Q: What does Stillinger-Weber (force field) give for Cd12Se9TeS2 (Cm)?
A: The unit-cell volume is 1328 Å³ and the number of formula units Z is 2.

Task: estimate the DFT (LDA) result for wurtzite BeSe (P63mc).
Answer: volume of the unit cell 65.96 Å³, number of formula units Z 2 and volume per atom 16.49 Å³

Q: What does rev-vdW-DF2 give for TaSn2SSe5 (P3m1)?
A: The cell volume is 218.1 Å³, the number of formula units Z is 1 and the volume per atom is 24.23 Å³.

Task: estimate the DFT (r2SCAN) result for simple cubic barium bismuth oxide.
Answer: unit cell volume 83.45 Å³ and number of formula units Z 1

Q: What does DFT (r2SCAN) give for Au2Cu3NiGa2 (Amm2)?
A: The volume of the unit cell is 219.7 Å³ and the number of atoms in the cell is 16.

Q: What does DFT (r2SCAN) give for Tb2Ni6InAl9 (P6/mmm)?
A: The conventional cell volume is 276.5 Å³, the number of formula units Z is 1 and the volume per atom is 15.36 Å³.

Q: What does SG4 give for TaCu3Al (Cmcm)?
A: The cell volume V (20 atoms) is 265.7 Å³.

Q: What does r2SCAN+rVV10 give for Cd(NH3)2I2 (Imma)?
A: The unit cell volume is 694.3 Å³ and the number of atoms in the cell is 44.

Task: estimate the r2SCAN+U result for Sr3WO6 (tristrontium tungstate) (P43).
Answer: volume of the conventional unit cell 1158 Å³, number of formula units Z 8 and volume per atom 14.48 Å³

Q: What does SOGGA give for Sc4AgGa2In (R-3m)?
A: The cell volume V (hexagonal axes, Z = 3) is 464.1 Å³ and the volume per atom is 19.34 Å³.

Q: What does r2SCAN+D4 give for Lu(OH)Br2 (P-1)?
A: The unit cell volume is 229.8 Å³, the number of formula units Z is 2 and the volume per atom is 22.98 Å³.

Q: What does DFT (PBEsol) give for quaternary Heusler CrFeCoGe?
A: The conventional cell volume (16 atoms) is 179.1 Å³ and the volume per atom is 11.20 Å³.

Task: estimate the DFT (LDA) result for Cs4BaNa7 (P-3m1).
Answer: unit-cell volume 609.8 Å³ and number of atoms in the cell 12

Q: What does MACE-MPA-0 (machine-learned potential) give for TaNi (P4/nmm)?
A: The unit cell volume (Z = 2) is 58.10 Å³.

Q: What does DFT (r2SCAN) give for K3TeF (Pm-3m)?
A: The unit cell volume is 145.2 Å³ and the number of formula units Z is 1.

Q: What does PET-MAD-S 1.6 (machine-learned potential) give for Ti2PBi (P63/mmc)?
A: The conventional cell volume (Z = 2) is 149.3 Å³.

Q: What does PET-OMat-S (machine-learned potential) give for IrRu2 (I4/mmm)?
A: The cell volume V (6 atoms) is 84.15 Å³ and the volume per atom is 14.02 Å³.

Q: What does PET-OMat-S (machine-learned potential) give for Ti3NbN (Pm-3m)?
A: The cell volume V is 73.28 Å³ and the number of formula units Z is 1.

Task: estimate the DFT (r2SCAN) result for Sc5Hf6N12 (Cmcm).
Answer: unit cell volume (Z = 4) 1073 Å³ and volume per atom 11.66 Å³

Task: estimate the PET-OMat-S (machine-learned potential) result for Mn3NiN (manganese nickel nitride) (Pm-3m).
Answer: conventional cell volume 56.72 Å³ and number of formula units Z 1

Task: estimate the HISS result for CaSnSe2 (P4/mmm).
Answer: unit cell volume (Z = 1) 106.9 Å³

Task: estimate the DFT (r2SCAN) result for La2Pd2O7 (Fd-3m).
Answer: cell volume V (88 atoms) 1161 Å³

Task: estimate the r2SCAN-L result for Al2PAs (R-3m).
Answer: unit cell volume (hexagonal axes) 410.0 Å³ and number of formula units Z 6

Task: estimate the hybrid DFT (HSE06) result for AgCuZnSnSe4 (I-4).
Answer: volume of the conventional unit cell 400.3 Å³ and number of formula units Z 2